Calculated properties

AlY2Si in Amm2 was studied in DFT-r2SCAN, where its field gradient Vzz (Al) equals 1.28 ×10²¹ V/m², its field gradient's asymmetry (Al) equals 0.47, its quadrupole coupling size (Al) equals 4.54 MHz, its highest NQR line (Al) equals 1.31 MHz, its field gradient Vzz (Si) equals -1.02 ×10²¹ V/m² and its field gradient's asymmetry (Si) equals 0.00.

LuSeAt in Pmmn was studied in r²SCAN+rVV10, where its field gradient Vzz (At) equals -34.0 ×10²¹ V/m² and its field gradient's asymmetry (At) equals 0.12.

Within r²SCAN+rVV10, La2RhAgBi4 in P-4m2 is found to have a field gradient Vzz (Ag) of 2.49 ×10²¹ V/m² and a field gradient's asymmetry (Ag) of 0.00.

Within DFT-r2SCAN, Sc8NSe3S3 in R-3m is found to have a field gradient Vzz (N) of -0.08 ×10²¹ V/m², a field gradient's asymmetry (N) of 0.00, a quadrupole coupling size (N) of 0.041 MHz, a highest NQR line (N) of 0.031 MHz, a field gradient Vzz (Se) of 3.67 ×10²¹ V/m² and a field gradient's asymmetry (Se) of 0.07.

HfRaS3 in Pm-3m was studied in r²SCAN+rVV10, where its field gradient Vzz (Ra) equals 0.00 ×10²¹ V/m², its field gradient Vzz (Hf) equals 0.00 ×10²¹ V/m², its field gradient Vzz (S) equals 1.93 ×10²¹ V/m², its field gradient's asymmetry (S) equals 0.00, its quadrupole coupling size (S) equals 3.24 MHz and its highest NQR line (S) equals 1.62 MHz.

Within DFT-r2SCAN, LaCo5Zn7 in Imm2 is found to have a field gradient Vzz (La) of 9.60 ×10²¹ V/m², a field gradient's asymmetry (La) of 0.38, a quadrupole coupling size (La) of 47.8 MHz and a highest NQR line (La) of 10.1 MHz.

BiSbO3 in Pnnm was studied in r²SCAN+rVV10, where its field gradient Vzz (Bi) equals -56.0 ×10²¹ V/m², its field gradient's asymmetry (Bi) equals 0.26, its quadrupole coupling size (Bi) equals 571 MHz, its highest NQR line (Bi) equals 94.7 MHz, its field gradient Vzz (Sb) equals -42.8 ×10²¹ V/m² and its field gradient's asymmetry (Sb) equals 0.40.

Within r²SCAN+rVV10, NaKCsSb in P-3m1 is found to have a field gradient Vzz (Sb) of -0.90 ×10²¹ V/m², a field gradient's asymmetry (Sb) of 0.00, a quadrupole coupling size (Sb) of 11.8 MHz and a highest NQR line (Sb) of 3.54 MHz.